trigonal Cs₅F₄ (space group P3̄m1) | r2SCAN | unit cell volume 300.9 Å³ | number of atoms in the cell 9 | volume per atom 33.43 Å³
monoclinic Li₂CdSiO₄ (space group C2/m) | PBE | unit cell volume 160.9 Å³ | number of atoms in the cell 16 | volume per atom 10.06 Å³
orthorhombic NbCo (space group Pnma) | MACE-MPA-0 (machine-learned potential) | unit cell volume 230.2 Å³ | number of formula units Z 8 | volume per atom 14.38 Å³
monoclinic N₂S₃ClF (space group P2₁) | r²SCAN+D4 | unit cell volume 286.3 Å³ | number of formula units Z 2 | volume per atom 20.45 Å³
β-As2Te3 (space group R-3m) | rev-vdW-DF2 | unit cell volume (hexagonal axes, Z = 3) 423.6 Å³ | volume per atom 28.24 Å³
tetragonal PbGe₅ (space group I4̄m2) | PBEsol | unit cell volume (12 atoms) 306.5 Å³
cubic Ca₃Rh₄Sn₄ (space group I4̄3m) | r2SCAN | unit cell volume 508.9 Å³ | number of atoms in the cell 22
Mg5In (space group Amm2) | r2SCAN | unit cell volume (Z = 2) 271.3 Å³
rhombohedral S (sulphur) (space group R3̄) | r²SCAN+rVV10 | unit cell volume (hexagonal axes, 18 atoms) 415.1 Å³ | volume per atom 23.06 Å³
ScInAl2O6 (space group P21/m) | r2SCAN | unit cell volume (Z = 2) 229.8 Å³
orthorhombic ZrP₂O₇ (zirconium diphosphate) (space group Pnnm) | r²SCAN+rVV10 | unit cell volume 312.0 Å³ | number of atoms in the cell 20
monoclinic In₃GaN₂Sb₂ (space group C2/m) | r²SCAN+SOC | unit cell volume 324.0 Å³ | number of formula units Z 2
trigonal HfCrCN (space group P3m1) | MACE-MPA-0 (machine-learned potential) (remark: not the ground state) | unit cell volume (8 atoms) 84.92 Å³ | volume per atom 10.62 Å³
monoclinic In₄Sb₄Se₃S (space group Cm) | rev-vdW-DF2 | unit cell volume 782.6 Å³ | number of formula units Z 2
tetragonal La₂MgNi₂ (space group P4/mbm) | r2SCAN | unit cell volume (Z = 2) 226.6 Å³
cubic Ti₃V₅Cr₁₆ (space group P4̄3m) | PBEsol | unit cell volume (24 atoms) 298.3 Å³
hexagonal YPd₂Sb (space group P6₃/mmc) | PBEsol | unit cell volume (8 atoms) 157.1 Å³ | volume per atom 19.64 Å³
hexagonal MnB₂ (manganese diboride) (space group P6₃/mmc) | r2SCAN | unit cell volume 94.74 Å³ | number of atoms in the cell 12 | volume per atom 7.895 Å³
orthorhombic Gd₃Cu₃Ga₈ (space group Immm) | PBE+U | unit cell volume 509.9 Å³ | number of atoms in the cell 28
Ag5Cu3 (space group P4/mmm) | PBEsol (remark: doubtful: two programs disagree under PBEsol) | unit cell volume 117.6 Å³ | number of formula units Z 1 | volume per atom 14.71 Å³
vacancy-ordered double perovskite cesium hexachlorogermanate (space group Fm3̄m) | HSE06 | unit cell volume 1156 Å³ | number of formula units Z 4 | volume per atom 32.10 Å³
Ti2Rh5B5 (space group P3m1) | r2SCAN | unit cell volume 134.0 Å³ | number of formula units Z 1
monoclinic YSc₂O₄ (space group Pm) | r2SCAN | unit cell volume (28 atoms) 324.5 Å³
Zr₂InC MAX phase | PET-MAD-S 1.6 (machine-learned potential) | unit cell volume (8 atoms) 147.9 Å³
TiO2 (space group C2/m) | r2SCAN | unit cell volume (72 atoms) 938.2 Å³ | volume per atom 13.03 Å³
zinc-blende gallium(III) arsenide (space group F4̄3m) | WC | unit cell volume (8 atoms) 184.2 Å³
tetragonal Sc₄BAs₂ (space group I4/mmm) | revTPSS | unit cell volume (Z = 2) 272.1 Å³
monoclinic Mn₉Fe₃Co₂Ge₂ (space group Pm) | r2SCAN (remark: doubtful) | unit cell volume 195.6 Å³ | number of formula units Z 1
trigonal RhAuSn₂ (space group P3̄m1) | r2SCAN | unit cell volume 82.60 Å³ | number of formula units Z 1
hexagonal Ni₆ZnPb (space group P6̄m2) | PBEsol | unit cell volume (Z = 1) 96.91 Å³
hexagonal K₄I₂O₉ (potassium dimesoperiodate) (space group P6₃/mmc) | r2SCAN | unit cell volume 513.9 Å³ | number of formula units Z 2
orthorhombic MgSc₂In (space group Cmcm) | MS0 | unit cell volume (Z = 4) 360.5 Å³